Calculated properties

Formula & Space group & Functional & Hole mass (harmonic mean over directions) [m_e] & Shear modulus (Hill average) [GPa] & Young's modulus (Hill average) [GPa] & Poisson's ratio (Hill average) & Longitudinal speed of sound in a polycrystal [km/s] \\
\hline
orthorhombic rubidium uranate & Cmmm & DFT-PBEsol & 3.116 & 21.80 & 54.92 & 0.260 & 3.736 \\